DFT results

Formula; Method; Remark; Result
Al0.4375In0.5625P–GaP0.5As0.5 heterointerface grown on GaAs(110); HSE06 with spin–orbit coupling; -; "VBM of Al0.4375In0.5625P relative to GaP0.5As0.5 -0.494 eV; calculated bandgap of GaP0.5As0.5 1.639 eV"
zinc oxide–Zn0.75Mg0.25O heterointerface grown on Al0.375Ga0.625N(10−10); HSE06 with spin–orbit coupling; this method failed a lab check: barrier for holes; VBM of ZnO relative to Zn0.75Mg0.25O 0.251 eV